Cl8Mn2PbTl in P-3 / r2SCAN+U+rVV10 / effective DOS N_v (T = 300 K): 4.1e+20 cm^-3 / separation of the two highest valence bands in the VBM spin channel: 0.00 eV / E_VBM − E_VBM(opposite spin): 0.15 eV
EuV2O6(IO3) in Pbcm / r2SCAN meta-GGA / effective DOS N_v (T = 300 K): 2.3e+20 cm^-3 / separation of the two highest valence bands in the VBM spin channel: 0.00 eV / E_VBM − E_VBM(opposite spin): 0.08 eV
Ce2Na3S6Y in C2/m / r2SCAN meta-GGA / effective DOS N_v (T = 300 K): 1.3e+21 cm^-3 / separation of the two highest valence bands in the VBM spin channel: 0.00 eV / E_VBM − E_VBM(opposite spin): 2.05 eV
GdO8P2Rb3 in P-3m1 / r2SCAN meta-GGA / effective DOS N_v (T = 300 K): 4.1e+20 cm^-3 / separation of the two highest valence bands in the VBM spin channel: 0.00 eV / E_VBM − E_VBM(opposite spin): 0.04 eV
Mn2O6Pu in Pnnm / r2SCAN+U / effective DOS N_v (T = 300 K): 2.1e+19 cm^-3 / separation of the two highest valence bands in the VBM spin channel: 0.00 eV / E_VBM − E_VBM(opposite spin): 1.26 eV
CrMn3O16P4 in Pm / r2SCAN+U / effective DOS N_v (T = 300 K): 3.5e+20 cm^-3 / separation of the two highest valence bands in the VBM spin channel: 0.13 eV / E_VBM − E_VBM(opposite spin): 0.02 eV
BaFe4O7Yb in P21 / r2SCAN+U / effective DOS N_v (T = 300 K): 7.5e+20 cm^-3 / separation of the two highest valence bands in the VBM spin channel: 0.00 eV / E_VBM − E_VBM(opposite spin): 0.25 eV
CrCs2SSe2 in C2/c / r2SCAN+rVV10 / effective DOS N_v (T = 300 K): 2e+20 cm^-3 / separation of the two highest valence bands in the VBM spin channel: 0.10 eV / E_VBM − E_VBM(opposite spin): 0.27 eV
C10H22Cl2CuN2O8S2 in P-1 / r2SCAN+rVV10 / effective DOS N_v (T = 300 K): 1.8e+20 cm^-3 / separation of the two highest valence bands in the VBM spin channel: 1.63 eV / E_VBM − E_VBM(opposite spin): 1.38 eV
CrF6Si in P-1 / r2SCAN+U / effective DOS N_v (T = 300 K): 1.7e+21 cm^-3 / separation of the two highest valence bands in the VBM spin channel: 0.98 eV
F8Mn3Tl2 in C2/m / r2SCAN+U / effective DOS N_v (T = 300 K): 3.3e+20 cm^-3 / separation of the two highest valence bands in the VBM spin channel: 0.12 eV / E_VBM − E_VBM(opposite spin): 1.63 eV
SrFe3O(PO4)3 in P21/m / r2SCAN+U / effective DOS N_v (T = 300 K): 1.4e+20 cm^-3 / separation of the two highest valence bands in the VBM spin channel: 0.00 eV / E_VBM − E_VBM(opposite spin): 0.08 eV
Mn3FeO8 in P63mc / r2SCAN+U / effective DOS N_v (T = 300 K): 1e+21 cm^-3 / separation of the two highest valence bands in the VBM spin channel: 0.05 eV / E_VBM − E_VBM(opposite spin): 0.22 eV
C15H15CuNO5 in P21 / r2SCAN+rVV10 / effective DOS N_v (T = 300 K): 8.1e+20 cm^-3 / separation of the two highest valence bands in the VBM spin channel: 0.00 eV / E_VBM − E_VBM(opposite spin): 0.08 eV
C12H28N6NiO6 in P-1 / r2SCAN+rVV10 / effective DOS N_v (T = 300 K): 1.6e+20 cm^-3 / separation of the two highest valence bands in the VBM spin channel: 0.81 eV / E_VBM − E_VBM(opposite spin): 1.39 eV
K3Ce3PaS8 in R-3m / r2SCAN+rVV10 / effective DOS N_v (T = 300 K): 5.6e+20 cm^-3 / separation of the two highest valence bands in the VBM spin channel: 0.24 eV / E_VBM − E_VBM(opposite spin): 2.44 eV
Na2CmF6 in P-3 / r2SCAN meta-GGA / effective DOS N_v (T = 300 K): 4e+20 cm^-3 / separation of the two highest valence bands in the VBM spin channel: 0.00 eV / E_VBM − E_VBM(opposite spin): 0.73 eV
CCl12Ti6 in P1 / r2SCAN+U / effective DOS N_v (T = 300 K): 9.9e+20 cm^-3 / separation of the two highest valence bands in the VBM spin channel: 0.22 eV / E_VBM − E_VBM(opposite spin): 0.02 eV
KLiPu2S4 in Cmcm / r2SCAN meta-GGA / effective DOS N_v (T = 300 K): 8.4e+18 cm^-3 / separation of the two highest valence bands in the VBM spin channel: 0.24 eV / E_VBM − E_VBM(opposite spin): 1.85 eV
Mg2MnHfO6 in R3 / r2SCAN+U / effective DOS N_v (T = 300 K): 1.5e+20 cm^-3 / separation of the two highest valence bands in the VBM spin channel: 0.06 eV / E_VBM − E_VBM(opposite spin): 0.17 eV
CsF6FeNi in Imma / r2SCAN+U / effective DOS N_v (T = 300 K): 1.6e+20 cm^-3 / separation of the two highest valence bands in the VBM spin channel: 0.27 eV / E_VBM − E_VBM(opposite spin): 0.09 eV
CrAmOS2 in C2/m / r2SCAN meta-GGA / effective DOS N_v (T = 300 K): 1.5e+20 cm^-3 / separation of the two highest valence bands in the VBM spin channel: 0.18 eV / E_VBM − E_VBM(opposite spin): 0.31 eV
KTl2MoF6 in Fm-3m / r2SCAN+U / effective DOS N_v (T = 300 K): 2.9e+21 cm^-3 / separation of the two highest valence bands in the VBM spin channel: 0.00 eV / E_VBM − E_VBM(opposite spin): 2.67 eV
Ca2CuF8Sr in P-1 / r2SCAN meta-GGA / effective DOS N_v (T = 300 K): 6.8e+20 cm^-3 / separation of the two highest valence bands in the VBM spin channel: 0.38 eV / E_VBM − E_VBM(opposite spin): 0.33 eV
Cr2S3 in R-3c / r2SCAN meta-GGA / effective DOS N_v (T = 300 K): 1e+19 cm^-3 / separation of the two highest valence bands in the VBM spin channel: 0.25 eV / E_VBM − E_VBM(opposite spin): 0.34 eV
F6MnSn2 in C2/c / r2SCAN+U+rVV10 / effective DOS N_v (T = 300 K): 7.4e+19 cm^-3 / separation of the two highest valence bands in the VBM spin channel: 0.24 eV / E_VBM − E_VBM(opposite spin): 0.38 eV
KTl2V3F12 in R-3m / r2SCAN+U / effective DOS N_v (T = 300 K): 2.7e+20 cm^-3 / separation of the two highest valence bands in the VBM spin channel: 0.20 eV / E_VBM − E_VBM(opposite spin): 2.27 eV
TlHg2MoF6 in Immm / r2SCAN+U / effective DOS N_v (T = 300 K): 1.1e+20 cm^-3 / separation of the two highest valence bands in the VBM spin channel: 0.34 eV / E_VBM − E_VBM(opposite spin): 0.10 eV
K3LiPu2S6 in C2/m / r2SCAN+rVV10 / effective DOS N_v (T = 300 K): 7.1e+19 cm^-3 / separation of the two highest valence bands in the VBM spin channel: 0.02 eV / E_VBM − E_VBM(opposite spin): 0.81 eV
CrCs3Sc2Te6 in C2/m / r2SCAN+rVV10 / effective DOS N_v (T = 300 K): 1.2e+19 cm^-3 / separation of the two highest valence bands in the VBM spin channel: 0.00 eV / E_VBM − E_VBM(opposite spin): 0.07 eV
NaMo2O2(PO4)(P2O7) in P21/c / r2SCAN+U / effective DOS N_v (T = 300 K): 1.5e+20 cm^-3 / separation of the two highest valence bands in the VBM spin channel: 0.00 eV / E_VBM − E_VBM(opposite spin): 0.22 eV
Mn2HfSnO6 in R3 / r2SCAN+U / effective DOS N_v (T = 300 K): 4.4e+20 cm^-3 / separation of the two highest valence bands in the VBM spin channel: 0.00 eV / E_VBM − E_VBM(opposite spin): 0.03 eV